Computed values

* Mo3 Ti4 [C2/m]: r²SCAN incompressibility K 166 GPa